[SCAN] hexagonal SSeSnZn (P6_3mc, No. 186): unit cell volume (Z = 2) = 219.0 Å³, volume per atom = 27.38 Å³